At the vdW-DF2 level, Fe2 Re1 Si3 (Cmmm) (same cell size and shape as MnFe2Si3) shows a magnetic moment per atom of 0.52 Bohr magnetons per atom.
According to r2SCAN+rVV10, the WSTe/MoTeSe vdW heterojunction has an interlayer binding energy per unit area of 18.10 meV/Å^2, an interlayer spacing of 3.704 Å and an interface dipole Δ of -0.151 eV.
At the r2SCAN+rVV10 level, CsKSnSeS2 (C2/m) shows a shear modulus μ of 6.0 GPa, a Young's modulus (Y) of 16.1 GPa, a Poisson's ratio ν of 0.34, a theoretical density of 3.59 g/cm^3, a bulk modulus of 17.0 GPa and a universal anisotropic index of 14.
According to r2SCAN+rVV10, a PtCoO2(11-20)/VP(10-10) junction has an ideal work of separation (W_sep) of 2.48 J/m2, a closest atomic contact across the interface of 1.94 Å and a work function of the film minus that of the substrate of -0.09 eV.
According to r2SCAN+rVV10 with HSE06 band edges, Pt3Ge2(100) on SrSiO3(11-1) (remark: this method failed a lab check: a barrier's change between two metals on one substrate) has an Ec − EF at the interface of 2.10 eV and an EF − Ev at the interface of 4.36 eV.
According to GGA-PBEsol, Ni5 Pt1 (Cmmm) has an electronic mean free path λ at T = 300 K weighted by contribution to the current of 46 nm and a net majority-spin polarisation of the electric current of 72 %.
At the HSE06, as a correction to r2SCAN level, the O11 Sb4 Ta2(010) surface (P-1) (remark: about 0.5 eV more on a face of like energy) shows a HSE06 depth of the valence band maximum below the vacuum level of 6.50 eV and a surface electron affinity (EA) from the HSE06 hybrid functional of 2.64 eV.
According to r2SCAN+rVV10, CuSnTe2 (P2/m) has an ε1 at 633 nm of 11 and an imaginary part of the relative permittivity at 633 nm of 15.
At the r2SCAN shifted to the HSE06 gap+SOC level, Bi1 Na1 O12 P4 (P2_1/c) shows a static index of refraction (electronic only) of 1.70, an electronic dielectric constant of 2.89, a n(589 nm) of 1.72, a long-wavelength Δn of 0.049, a birefringence at 589 nm of 0.053 and a νd of 43.
According to HSE, interstitial Pt in amorphous La2Si2O7 (remark: this method missed its lab check; a learned potential made the glass) has a standard deviation of the site distribution of vertical levels for the +3 to +2 transition, referenced to the valence band top of 0.39 eV, a standard deviation of the site distribution of vertical levels for the +2 to +1 transition, referenced to the valence band top of 0.28 eV, a standard deviation of the site distribution of vertical levels for the +1 to +2 transition, referenced to the valence band top of 0.32 eV, a standard deviation of the site distribution of vertical levels for the +1 to 0 transition, referenced to the valence band top of 0.27 eV and a standard deviation of the site distribution of vertical levels for the 0 to +1 transition, referenced to the valence band top of 0.22 eV.
According to r²SCAN, Cu3 Ge4 La2 Rh1 (P-4m2) has a lightness (L*) of 78, a color coordinate a* of -2, a CIELAB b* of 4 and a colour coordinate C* (CIELAB) of 4.
According to r2SCAN+rVV10 with HSE06 band edges, a K(B) center in hexagonal BN has a zero-phonon line energy E_ZPL for capture of an electron by the defect with charge 0 of 3.14 eV, a relaxation energy for electron capture in charge state 0 of 0.89 eV, an avg. phonon energy (e⁻ capture at q = 0) of 78 meV, a classical electron capture barrier for charge state 0 of 1.43 eV, a luminescence peak if a centre of charge 0 captures an electron radiatively of 2.25 eV and a PL band width W(300 K) for electron capture by the 0 state of 0.65 eV.
At the r²SCAN level, the S2 Si1 Y3(103) surface (Immm) (outermost layer S2 Si1 Y3, subsurface S2 Si1 Y3) shows a mean in-plane tensile surface stress of 1.3 N/m.
At the r²SCAN level, V4Cr3Ni (Pmmm) shows a Curie transition temperature of 1370 K, a TMF of 1930 K, a TCW of -3030 K and an energy span of the magnon dispersion of 706 meV.
At the r2SCAN+U level, Yb2FeSbO7 (Imma) shows an Yb 5d orbital occupancy per atom of 1.1, a barycentre of the filled part of the Yb 5d band referenced to the valence band edge Ev of -3.70 eV, an Yb 4f orbital occupancy per atom of 13.1, a barycentre of the filled part of the Yb 4f band referenced to the valence band edge Ev of -1.87 eV, a Fe 3d orbital occupancy per atom of 5.6 and a barycentre of the filled part of the Fe 3d band referenced to the valence band edge Ev of -5.81 eV.
At the r2SCAN+rVV10 level, a-Sn0.75W0.15In0.1O2.1 (remark: a learned potential made the glass; this method failed its lab check; its conductivities tend to be low) shows a kAF (T = 600 K) of 0.860 W/(m K).
According to r²SCAN, Ca1 Mg4 Pd1 (Pmma) has a ħω_p (intraband, unscreened) of 5.18 eV, a lowest bare plasma energy over all polarisations of 4.54 eV, a lowest plasmon energy of 9.54 eV, a plasmonic quality factor −ε1/ε2 at 633 nm of 0.99, an αs (opaque sample) of 22 % and a visible transmittance T_vis at a film thickness of 10 nm of 32 %.
According to r2SCAN+rVV10, I4/mmm Bi2O2Te(103) on P21/m TiS3(10-1) has an ideal work of separation (W_sep) of 0.551 J/m2, a closest atomic contact across the interface of 2.00 Å and an interface dipole Δ of -0.383 eV.
At the r²SCAN level, O13 Sc2 Zr5 (R3) shows a B/G of 2.11, a compressional wave velocity of 7.94 km s⁻¹, a speed of sound (transverse waves) of 4.28 km s⁻¹, an average speed of sound of 4.78 km s⁻¹, a Debye temperature (ΘD) of 631 K and a minimum phonon thermal conductivity of 1.8 W/(m K).
According to r²SCAN, Bi1 O4 Te1 (Cc) has a unit-cell parameter a of 12.84 Å, a cell parameter along the b axis of 5.611 Å and a unit-cell parameter c of 10.29 Å.
According to HSE, Na2 O6 S2 (P-31m) has a calculated energy band gap of 6.53 eV.
At the r2SCAN with HSE06 band edges level, a Be(B) center in B6 Ca1 Hf1 O18 Sr6 (R-3) (at the defect's most favorable μ limit) shows a formation energy in the +1 charge state with the Fermi level at the valence band maximum of 1.03 eV, a formation energy in the 0 charge state with the Fermi level at the valence band maximum of 2.33 eV and a formation energy in the -1 charge state with the Fermi level at the valence band maximum of 3.76 eV.
According to HSE, the Na1 S7 Si1 Sm3(11-20) surface (P6_3) (outermost layer a half-occupied layer of Na2Si2S2, subsurface 2 S, from the bulk band edges) (remark: 4f levels left out) has a conduction band minimum below the vacuum level of 3.30 eV.
At the HSE level, a V(Be) center in Be1 Li1 N1 (P2_1/c) shows a charge-state transition level (0/1-) referenced to the VBM of 1.37 eV, a charge-state transition level (0/1-) under the CBM of 2.53 eV, a charge-state transition level (1-/2-) referenced to the VBM of 1.80 eV and a charge-state transition level (1-/2-) under the CBM of 2.10 eV.